{"compound": "Zr3Sc2Zn", "space_group": "No. 123", "method": "vdW-DF-cx", "volume of the conventional unit cell (6 atoms) [Å³]": 126.1}
{"compound": "AlAsO4", "space_group": "I41/amd", "method": "PBEsol", "volume of the conventional unit cell [Å³]": 236.8, "number of atoms in the cell": 24}
{"compound": "Sn3Se5S", "space_group": "No. 146", "method": "PBE+D3(BJ)", "volume of the conventional unit cell (hexagonal axes, Z = 3) [Å³]": 677.2}
{"compound": "SrPb2Te3", "space_group": "No. 71", "method": "r2SCAN", "volume of the conventional unit cell [Å³]": 432.1, "number of atoms in the cell": 12}
{"compound": "ScAgTe2", "space_group": "No. 113", "method": "r2SCAN", "volume of the conventional unit cell [Å³]": 215.6, "number of formula units Z": 2}
{"compound": "K3MnF6", "space_group": "No. 14", "method": "r2SCAN+U", "volume of the conventional unit cell (20 atoms) [Å³]": 329.4}
{"compound": "Sr2AuN", "space_group": "No. 166", "method": "r2SCAN", "volume of the conventional unit cell (hexagonal axes, 12 atoms) [Å³]": 290.5, "volume per atom [Å³]": 24.21}
{"compound": "Hf2S3Se", "space_group": "No. 8", "method": "rVV10", "volume of the conventional unit cell [Å³]": 282.4, "number of formula units Z": 2}
{"compound": "K3AgMg4(AsO4)2(PO4)2·4H2O", "space_group": "No. 1", "method": "HSE06", "volume of the conventional unit cell [Å³]": 462.4, "number of formula units Z": 1}
{"compound": "half-Heusler LiZnAs", "method": "PET-OMAD-S (machine-learned potential)", "volume of the conventional unit cell [Å³]": 203.2, "number of formula units Z": 4}
{"compound": "Heusler TiFe2Sn", "space_group": "No. 225", "method": "r2SCAN", "remark": "doubtful: the run may have ended in a false, metastable or unconverged electronic or spin state", "volume of the conventional unit cell [Å³]": 214.9, "number of atoms in the cell": 16}
{"compound": "Ir3B2", "space_group": "No. 43", "method": "r2SCAN", "volume of the conventional unit cell (40 atoms) [Å³]": 475.2}
{"compound": "Cd2Sn2SeTe3", "space_group": "R3m", "method": "r2SCAN", "volume of the conventional unit cell (hexagonal axes, 24 atoms) [Å³]": 690.9}
{"compound": "NaLiTa2O6", "space_group": "R3", "method": "SevenNet-0 (machine-learned potential)", "volume of the conventional unit cell (hexagonal axes) [Å³]": 373.0, "number of formula units Z": 3, "volume per atom [Å³]": 12.43}
{"compound": "Ca3Bi6Te2Cl8", "space_group": "No. 166", "method": "r2SCAN+rVV10", "volume of the conventional unit cell (hexagonal axes) [Å³]": 1805, "number of formula units Z": 3}
{"compound": "La3As2Se", "space_group": "No. 12", "method": "SevenNet-0 (machine-learned potential)", "volume of the conventional unit cell (Z = 2) [Å³]": 349.4, "volume per atom [Å³]": 29.12}